{"compound": "Hf3CoGa3Ge2", "space_group": "P-62m", "method": "r²SCAN", "formation energy [eV/atom]": -0.46}
{"compound": "NiAg2Cu2Al5", "space_group": "Cm", "method": "PET-OMat-S (machine-learned potential)", "formation energy [eV/atom]": -0.21}
{"compound": "La₅Ni₂Si", "space_group": "I4/mcm, no. 140", "method": "r²SCAN", "formation energy [eV/atom]": -0.35}
{"compound": "Pd₆CuAuIn₂", "space_group": "C2, no. 5", "system": "SL with (m, n) = (1, 1)", "method": "MACE-MPA-0 (machine-learned potential)", "formation energy [eV/atom]": -0.35}
{"compound": "NaLa4Pd15", "space_group": "R-3m", "method": "r²SCAN", "formation energy [eV/atom]": -0.65}
{"compound": "Mn3WO6", "space_group": "R-3", "method": "r2SCAN+U", "formation energy [eV/atom]": -2.13}
{"compound": "Ag₂H₆N₂IBr", "space_group": "Pm, no. 6", "method": "r²SCAN", "formation energy [eV/atom]": -0.42}
{"compound": "Sr₄Y₃F₁₇", "space_group": "P1, no. 1", "method": "r²SCAN", "formation energy [eV/atom]": -4.39}
{"compound": "Mo₅As₄", "space_group": "I4/m, no. 87", "method": "r²SCAN", "formation energy [eV/atom]": -0.32}
{"compound": "Ge₅Se₃S₃", "space_group": "Cm, no. 8", "method": "PET-OMat-S (machine-learned potential)", "formation energy [eV/atom]": -0.20}
{"compound": "Tl₂CuCdF₆", "space_group": "I4/mmm, no. 139", "method": "r²SCAN", "formation energy [eV/atom]": -2.08}
{"compound": "CsTlPuO₄", "space_group": "Imma, no. 74", "method": "r2SCAN+U", "formation energy [eV/atom]": -2.11}